DFT results

Na5NpO6 (C2/m)
functional: r2SCAN
shortest Np–O distance: 2.00 angstrom
shortest Na–O distance: 2.33 angstrom

Sr₁₁In₇ (Fm3̄m, #225)
functional: r2SCAN
distance between nearest indium atoms: 3.02 angstrom
shortest Sr–In distance: 3.43 angstrom
distance between nearest strontium atoms: 4.00 angstrom

Ca₂Zn₂Sn (Immm, #71)
functional: r2SCAN
distance between nearest zinc atoms: 2.42 angstrom
shortest Zn–Sn distance: 2.77 angstrom
shortest Ca–Zn distance: 3.19 angstrom

KH2ICl8 (P-1)
functional: r²SCAN+rVV10
shortest H–Cl distance: 1.30 angstrom
shortest I–Cl distance: 2.49 angstrom
shortest K–Cl distance: 3.12 angstrom

Pd₅GeSb (P4/mmm, #123)
functional: r2SCAN
shortest Pd–Ge distance: 2.50 angstrom
shortest Pd–Sb distance: 2.84 angstrom

ScTaRh₂Sb₂ (Pmn2₁, #31)
functional: r2SCAN
shortest Ta–Rh distance: 2.52 angstrom
shortest Rh–Sb distance: 2.63 angstrom
shortest Sc–Rh distance: 2.72 angstrom

MgZnO2 (Pna21)
functional: r2SCAN
shortest Mg–O distance: 1.96 angstrom
shortest Zn–O distance: 1.97 angstrom

InW₃O₉ (P6mm, #183)
functional: r²SCAN+U
shortest W–O distance: 1.89 angstrom
shortest In–O distance: 2.84 angstrom

YZn₁₀Al₂ (Fmmm, #69)
functional: r2SCAN
distance between nearest zinc atoms: 2.53 angstrom
shortest Zn–Al distance: 2.59 angstrom
shortest Y–Zn distance: 3.09 angstrom

Li3P11 (Cm)
functional: r2SCAN
distance between nearest phosphorus atoms: 2.17 angstrom
shortest Li–P distance: 2.49 angstrom

TcPoF₆ (C2/m, #12)
functional: r²SCAN+rVV10
shortest Tc–F distance: 1.90 angstrom
shortest Po–F distance: 2.27 angstrom

C10H7F3N2O2 (P21)
functional: r²SCAN+rVV10
shortest C–H distance: 1.08 angstrom
shortest C–N distance: 1.15 angstrom
shortest O–N distance: 1.22 angstrom
shortest C–F distance: 1.33 angstrom
distance between nearest carbon atoms: 1.39 angstrom

Rb2SrUSe4 (P2/m)
functional: r²SCAN+rVV10
shortest U–Se distance: 2.81 angstrom
shortest Sr–Se distance: 3.08 angstrom
shortest Rb–Se distance: 3.35 angstrom

Sr₂UZrO₆ (P2₁/c, #14)
functional: r²SCAN+U
shortest Zr–O distance: 2.11 angstrom
shortest U–O distance: 2.25 angstrom
shortest Sr–O distance: 2.50 angstrom

Cs₃Na₂PuBr₉ (P3̄m1, #164)
functional: r²SCAN+rVV10
shortest Na–Br distance: 2.74 angstrom
shortest Pu–Br distance: 2.75 angstrom
shortest Cs–Br distance: 3.63 angstrom

Ba6IrO2 (C2/m)
functional: r²SCAN+rVV10
shortest Ba–O distance: 2.46 angstrom
shortest Ba–Ir distance: 3.00 angstrom